{"compound": "stibioclaudetite (AsO₃Sb)", "method": "HSE06+D3", "static relative permittivity": 9.3}
{"compound": "rhombohedral Ba₃Ir₂O₉", "space_group": "R3̄m", "system": "transition: Néel", "method": "r2SCAN fit to orders, Monte Carlo", "Néel temperature from energy mapping [K]": 202}
{"compound": "trigonal O₆SbSnY", "space_group": "P312", "method": "DFT-r2SCAN", "conduction-band effective mass [m_0]": 0.40}
{"compound": "tetragonal uranium tetraboride", "space_group": "P4/mbm", "method": "DFT-PBEsol", "PBEsol band gap excluding f states (at the Hubbard-I valence) [eV]": 0.0}
{"compound": "O3-NaScO2", "space_group": "R-3m", "method": "HSEsol", "calculated lowest direct band-gap energy E_dir [eV]": 6.558}
{"compound": "tetragonal Cu₂KSe₂", "space_group": "I4/mmm", "method": "rev-vdW-DF2", "formation energy from the elements [eV atom⁻¹]": -0.54}
{"compound": "tetragonal H₈Rh₃", "space_group": "I4/mmm", "method": "anisotropic Eliashberg theory in r2SCAN", "Tc within anisotropic Migdal-Eliashberg theory at the r2SCAN level [K]": 0.1}
{"compound": "trigonal Al₂N₃Y", "space_group": "P3̄m1", "system": "neutral nitrogen on the aluminum site (N_Al), 24-atom simulation cell, with respect to the elemental phases", "method": "PET-OMat-S (machine-learned potential)", "formation enthalpy [eV]": 8.64}